Simulation summary

crystal; space group; functional; remark; result
orthorhombic BrCuSe3; No. 53; HSEsol; -; cell volume (20 atoms) 496.8 Å³
monoclinic GeNSr2Zn; No. 11; HSE12s; -; cell volume (Z = 2) 235.2 Å³
monoclinic Ge2NbSi4W2; No. 12; PET-OMAD-S (machine-learned potential); -; "cell volume 255.7 Å³; number of atoms in the cell 18; volume per atom 14.21 Å³"
trigonal Ge11Sn; No. 156; PET-OMAD-S (machine-learned potential); -; "cell volume (12 atoms) 285.0 Å³; volume per atom 23.75 Å³"
monoclinic Br6Lu3Tb; No. 10; r2SCAN+rVV10; -; "cell volume 662.8 Å³; number of formula units Z 2"
Cr2ZnN; P63/mmc; PET-OMat-S (machine-learned potential); doubtful: it relaxed to a cell whose proportions differ from the given one's by over 8%; "cell volume 89.65 Å³; number of formula units Z 2"
Li9Sn; I41/a; r2SCAN meta-GGA; -; "cell volume 772.4 Å³; number of atoms in the cell 40"
Cr2CN; Pmma; PET-OMat-S (machine-learned potential); -; "cell volume 66.13 Å³; number of atoms in the cell 8"
rhombohedral AsB8N4P3; No. 160; DFT (PBEsol); -; cell volume (hexagonal axes, Z = 3) 429.3 Å³
tetragonal CoCuTa2; No. 139; r2SCAN+rVV10; -; "cell volume 228.1 Å³; number of formula units Z 4"
In2GaAlSb4; Cm; DFT (PBEsol); -; "cell volume 1011 Å³; number of formula units Z 4; volume per atom 31.59 Å³"
tetragonal PtTi; No. 123; DFT (PBEsol); -; "cell volume (2 atoms) 29.92 Å³; volume per atom 14.96 Å³"
LaScTa2O8; P2; HSE06 hybrid DFT; -; "cell volume 153.7 Å³; number of formula units Z 1"
rhombohedral AgN2Ta; No. 166; DFT (PBE); -; cell volume (hexagonal axes, 12 atoms) 153.1 Å³
In2Si2O7; Fd-3m; r2SCAN+rVV10; -; "cell volume 834.1 Å³; number of atoms in the cell 88"
tetragonal Rb (elemental rubidium); No. 139; WC; doubtful: it relaxed to a cell whose proportions differ from the given one's by over 8%; "cell volume 144.7 Å³; number of atoms in the cell 2"
orthorhombic ordered Hf0.5Ti0.5O2; No. 59; optB88-vdW; -; cell volume (12 atoms) 127.6 Å³
trigonal AlGaPSb; No. 156; PET-OMat-S (machine-learned potential); -; "cell volume 202.1 Å³; number of formula units Z 2"
orthorhombic Bi4Hf3Zr; No. 59; r2SCAN+rVV10; -; "cell volume 410.6 Å³; number of formula units Z 2; volume per atom 25.66 Å³"
cubic InLi; No. 221; DFT (PBE); -; cell volume (Z = 1) 40.11 Å³
orthorhombic AlGa2Sb3; No. 22; BEEF-vdW; -; cell volume (24 atoms) 593.3 Å³
tetragonal Au2Lu; No. 139; PBE+D3; -; cell volume (6 atoms) 117.1 Å³
monoclinic Ga2O9Y4; No. 14; HSE06 hybrid DFT; -; "cell volume 838.8 Å³; number of atoms in the cell 60"
tetragonal B2BaRh2; No. 139; r2SCAN meta-GGA; -; cell volume (Z = 2) 175.0 Å³
tetragonal Ir2Pt12Rh; No. 87; vdW-DF2; -; "cell volume 510.2 Å³; number of formula units Z 2"
Ca2Fe3RuSi2P2; C2; DFT (PBEsol); -; "cell volume (Z = 2) 294.4 Å³; volume per atom 14.72 Å³"
Sc5Zn4Al; P4/mmm; OFR2; -; "cell volume 182.9 Å³; number of atoms in the cell 10"
tetragonal AgAl2Te4; No. 111; r2SCAN+rVV10; -; "cell volume 218.2 Å³; number of atoms in the cell 7"
Ba2ZrTiO6; Fm-3m; DFT (PBEsol); -; "cell volume 540.6 Å³; number of atoms in the cell 40; volume per atom 13.51 Å³"
monoclinic O6Se2Sn; No. 14; HSE06 hybrid DFT; -; "cell volume (18 atoms) 276.9 Å³; volume per atom 15.38 Å³"
rhombohedral CaHfO3 (calcium hafnium oxide); No. 148; MACE-MPA-0 (machine-learned potential); -; "cell volume (hexagonal axes) 413.4 Å³; number of atoms in the cell 30"
monoclinic HfNb3Si4TaTi; No. 6; r2SCAN+D3(BJ); -; "cell volume 157.2 Å³; number of formula units Z 1"